{"formula": "Ba3Sr3Bi2SbCl3", "sg": "Cm", "xc": "DFT (r2SCAN)", "unit cell volume (Z = 2) [Å³]": 918.2}
{"formula": "FrCs3I4", "sg": "Cmmm", "xc": "DFT (r2SCAN)", "unit cell volume (16 atoms) [Å³]": 959.1}